Calculated properties

| formula | symmetry | functional | remark | result |
|---|---|---|---|---|
| O₆Se₂Si | P2₁/c | LDA | - | unit cell volume 223.1 Å³; number of atoms in the cell 18 |
| SnGe3Si9C | Cm | r2SCAN | - | unit cell volume (Z = 2) 553.0 Å³ |
| CaSiSr | P4/nmm | r2SCAN+rVV10 | - | unit cell volume (Z = 2) 185.7 Å³ |
| PbAl2HfO6 | P4/mmm | MACE-MPA-0 (machine-learned potential) | - | volume of the conventional unit cell 105.4 Å³; number of formula units Z 1 |
| Sr-åkermanite (Sr2MgSi2O7) | P-421m | r2SCAN | - | volume of the unit cell (Z = 2) 331.2 Å³ |
| N₂PtTi₃ | P6₃/mmc | r2SCAN | - | conventional cell volume (12 atoms) 139.7 Å³ |
| InMg₂Rh₃ | P4/mmm | r2SCAN | - | unit cell volume 91.98 Å³; number of atoms in the cell 6 |
| ScSe₃Y | Fddd | r2SCAN+rVV10 | - | unit cell volume (80 atoms) 2078 Å³; volume per atom 25.98 Å³ |
| H₄PdSr₂ | I4/mmm | rSCAN | - | conventional cell volume 209.0 Å³; number of atoms in the cell 14 |
| Y2AlInCl8 | P-1 | rVV10 | - | unit cell volume 339.4 Å³; number of atoms in the cell 12 |
| CsCl-type PdSc | - | HSE06 | - | conventional cell volume 35.98 Å³; number of atoms in the cell 2 |
| AgF₆NaSi | P321 | r2SCAN | - | unit cell volume 373.4 Å³; number of atoms in the cell 27 |
| AuPtV₆ | Pm3̄ | r2SCAN | - | conventional cell volume (Z = 1) 113.2 Å³ |
| MgPdSn | F-43m | PBEsol | - | unit cell volume (Z = 4) 246.8 Å³; volume per atom 20.57 Å³ |
| C₃IrZn₄ | P1̄ | r2SCAN | - | unit cell volume (Z = 8) 800.6 Å³ |
| Ge₂Mg₃O₈Zn | R3̄m | PBEsol+D3(BJ) | - | cell volume V (hexagonal axes, 42 atoms) 423.4 Å³ |
| Ag₂Cu₃ | P4/nmm | PET-OMAD-S (machine-learned potential) | - | conventional cell volume (Z = 2) 134.8 Å³; volume per atom 13.48 Å³ |
| PdSi₂ | Fm3̄m | LDA | - | cell volume 188.1 Å³; number of formula units Z 4 |
| BInN₄Sc₂ | Cm | PBE | - | unit-cell volume (Z = 2) 230.2 Å³ |
| As₃GaIn₃Sb | R3m | PBE | - | cell volume V (hexagonal axes) 713.5 Å³; number of formula units Z 3; volume per atom 29.73 Å³ |
| zincblende CoN | - | r2SCAN | - | unit-cell volume 76.88 Å³; number of formula units Z 4; volume per atom 9.610 Å³ |
| F₆GeZn | R3̄ | HSE06 | - | cell volume (hexagonal axes) 303.1 Å³; number of atoms in the cell 24 |
| RbAlBr6 | P1 | r2SCAN+rVV10 | - | unit cell volume (Z = 1) 275.9 Å³ |
| AsIrLaPRu | Imm2 | PBEsol | - | unit cell volume (Z = 2) 181.0 Å³ |
| Ba₂Nb₂O₁₂SrZr₂ | R3̄m | SevenNet-0+D3(BJ) (machine-learned potential) | - | volume of the conventional unit cell (hexagonal axes, Z = 3) 839.9 Å³; volume per atom 14.73 Å³ |
| AlF₅Fe | Immm | PBEsol | - | conventional cell volume (14 atoms) 163.8 Å³ |
| BaSrGa2Si2 | Pmm2 | r2SCAN | - | cell volume (6 atoms) 152.3 Å³ |
| Cl₄MnN₂O₂ | C2/m | r2SCAN+rVV10 | - | volume of the conventional unit cell (Z = 2) 346.0 Å³ |
| BaZn3V2O8(OH)2 | R-3m | r2SCAN | - | conventional cell volume (hexagonal axes, 54 atoms) 639.9 Å³ |
| alpha-Sn | Fd-3m | PET-OMAD-S (machine-learned potential) | - | cell volume (8 atoms) 278.3 Å³ |
| Ba₂CaO₆Ru | I4/m | SevenNet-l3i5 (machine-learned potential) | not the ground state | unit cell volume (20 atoms) 301.8 Å³ |
| quadruple perovskite PrCu3Mn4O12 | Im-3 | r2SCAN+U | - | cell volume 390.0 Å³; number of atoms in the cell 40 |